compound & symmetry & case & theory & remark & result \\
\hline
Y₄NbV₃Si₄ (yttrium niobium vanadium silicide) & I4̄2m, No. 121 & - & DFT (PBEsol) & doubtful: two programs disagree under PBEsol & net magnetic moment 0.16 μB/atom \\
Nb₅B₆(010) (Cmmm)/YNiSb(100) (F4̄3m) & - & - & r2SCAN+rVV10 with HSE06 band edges & this method failed a lab check: a barrier's change between two metals on one substrate & electron barrier 0.138 eV; hole barrier 0.263 eV \\
Ga₃BP₄ & P4̄m2, No. 115 & +2.25% (001) biaxial strain, out-of-plane dimension fixed & DFT-LDA & - & lowest optical phonon at the zone centre (negative if imaginary) 89.21 cm⁻¹ \\
YB₁₂(110) (Fm3̄m)/ZnS(110) (F4̄3m) & - & - & r2SCAN+rVV10 & - & shortest distance across 1.95 Å; interface dipole -0.238 eV \\